DFT results

DFT-r2SCAN gives Hf2TiNi3PdAs4 (space group Pm, No. 6) an energy above hull of 16 meV/atom, a cohesive energy of 5.05 eV/atom, a states at Fermi level of 0.13 per eV per atom, an unenhanced Sommerfeld coefficient of 3.4 mJ/(mol K²), a density of 9.43 g/cm³ and a formation energy with spin-orbit coupling of -0.784 eV/atom.